Simulation summary

crystal	space group	functional	remark	result
OsLiF6	R-3, #148	BEEF-vdW	other calculations of this phase find no net moment	total magnetic moment per formula unit 3.00 μB
Ni4Li3Ge2	P-3m1, #164	r2SCAN	the magnetic order is undecided	total magnetic moment 0.5 μB/formula unit
WBa2O5	Pnma, #62	r2SCAN	-	total spin moment per formula unit 0.00 μB
LaBS3	Pna21, #33	r2SCAN	-	total spin moment 0.00 μB/formula unit
CaLaMn4Ge4	P4/mmm	rev-vdW-DF2	another spin order may be lower	net moment per formula unit 7.57 μB
Cu3V2Sb4	P63/mmc, #194	r2SCAN	-	total magnetic moment per formula unit 0.00 μB
Cu2AuNi3	P6/mmm, #191	r2SCAN	doubtful; another spin order may be lower	total spin moment 1.41 μB/formula unit
TcLaGe	P4/nmm, #129	r2SCAN	-	M_tot 0.00 μB per formula unit
NpHo6O12	R-3, #148	r2SCAN	4f moments left out; the magnetic order is undecided	net magnetic moment 1.00 μB/formula unit
alpha-quartz germanium dioxide	-	r2SCAN+U+rVV10	-	magnetic moment per formula unit 0.00 μB
IrPtK2Te4	P-3m1, #164	r2SCAN	-	total spin moment 0.00 μB/formula unit
brownmillerite-type dicalcium aluminate	-	r2SCAN	-	magnetic moment 0.00 μB/formula unit
TiVO4	I-4m2	optB88-vdW	-	magnetic moment per formula unit 0.99 μB
CuCaP2O7	P21/c, #14	r2SCAN	in its own antiferromagnetic order	net magnetisation per formula unit 0.00 Bohr magnetons
CePbBa2O6	R-3, #148	r2SCAN+rVV10	-	total spin moment 0.00 μB/formula unit
Ce2NaCl6	P42/m, #84	r2SCAN+U	the magnetic order is undecided	total magnetic moment 3.00 μB per formula unit
Rh2Al4O9	P6322, #182	HSE06	-	net magnetisation per formula unit 0.00 Bohr magnetons
cotunnite-type calcium fluoride	-	r2SCAN	-	magnetic moment per formula unit 0.00 μB
CrMgRbCl6	P312, #149	M08-HX	-	magnetic moment 3.00 μB per formula unit
AlMgLiF6	P42nm, #102	HSE06	-	magnetic moment 0.00 μB per formula unit
Zn3Li2P2H2	R-3m, #166	r2SCAN	-	magnetic moment 0.00 μB/formula unit
TaPO2N2	C2/c, #15	r2SCAN+rVV10	-	net magnetic moment 0.00 μB per formula unit
CoSi2O5	P21, #4	r2SCAN+U	-	magnetic moment 0.00 μB/formula unit
Co5Fe4Zr2Hf	P1, #1	r2SCAN	another spin order may be lower	total magnetic moment per formula unit 14.73 μB